- intermetallic Mg3Pd4Ga7 in C2/m, No. 12: DFT-r2SCAN Re(ε) at 633 nm -3.9, imaginary permittivity ε″ at 633 nm 22